Computed values

Task: estimate the r2SCAN+U result for trigonal TlCdPuBr$_{6}$ [P-31c].
Answer: number of 5f electrons per plutonium atom in filled states 5.2, centre of gravity of the occupied Pu 5f states with respect to the top of the valence band -0.57 eV, number of 4p electrons per bromine atom in filled states 5.4 and centre of gravity of the occupied Br 4p states with respect to the top of the valence band -1.95 eV

Task: estimate the r2SCAN result for Sc3Rh4Bi [R-3m].
Answer: number of 6p electrons per bismuth atom in filled states 3.5 and occupied Bi 6p band center relative to the Fermi level -4.14 eV

Q: What does r2SCAN give for CrPd14In [P4/mmm]?
A: The number of 5p electrons per indium atom in filled states is 2.0 and the occupied In 5p band center relative to the Fermi level is -3.81 eV.

Task: estimate the r2SCAN result for orthorhombic Ti$_{3}$Fe$_{4}$Ge$_{2}$Si$_{2}$ [Immm].
Answer: number of 3d electrons per titanium atom in filled states 3.0, occupied Ti 3d band center relative to the Fermi level -1.98 eV, number of 3d electrons per iron atom in filled states 6.9, occupied Fe 3d band center relative to the Fermi level -2.65 eV, number of 4s electrons per germanium atom in filled states 1.4 and occupied Ge 4s band center relative to the Fermi level -9.34 eV